Simulation summary

Calculations on ScGaZnO4 (space group R3m) with MS-PBEl yield a cell volume V (hexagonal axes, Z = 3) of 243.8 Å³ and a volume per atom of 11.61 Å³.

Calculations on Ge4TiSnO8 (space group P2/m, #10) with DFT (PBE) yield a volume of the unit cell (14 atoms) of 210.1 Å³ and a volume per atom of 15.01 Å³.

Calculations on RbCuC2 (space group P42/mmc) with DFT-LDA yield a unit cell volume of 182.5 Å³, a number of formula units Z of 2 and a volume per atom of 22.82 Å³.

With PBEsol+U, we obtain for sulvanite-type VCu3Te4 (space group P-43m, #215) a unit cell volume of 200.3 Å³ and a number of formula units Z of 1.

Calculations on UO5Se (space group P21/m, #11) with r2SCAN+D4 yield a unit cell volume of 211.4 Å³, a number of formula units Z of 2 and a volume per atom of 15.10 Å³.

With rigid-ion Morse (force field), we obtain for ilmenite-type SnMgO3 (space group R-3, #148) a conventional cell volume (hexagonal axes) of 343.6 Å³ and a number of formula units Z of 6.

With DFT-LDA, we obtain for wurtzite InN (space group P63mc) a unit cell volume (4 atoms) of 59.93 Å³.

Calculations on CuK2As (space group Cmcm, #63) with PET-MAD-S 1.6 (machine-learned potential) yield a cell volume V of 444.0 Å³, a number of atoms in the cell of 16 and a volume per atom of 27.75 Å³.

With DFT (PBEsol), we obtain for Al2InP2As (space group Imm2, #44) a conventional cell volume (Z = 2) of 272.7 Å³.

Calculations on VNbN2 (space group P-6m2, #187) with DFT (PBEsol) yield a volume of the unit cell (4 atoms) of 37.70 Å³.

With HSEsol, we obtain for BaY2Se4 (space group Cm) a unit cell volume (Z = 2) of 441.1 Å³.

Calculations on cubic SnK2Br6 with DFT (PBEsol) yield a volume of the conventional unit cell of 1166 Å³ and a number of atoms in the cell of 36.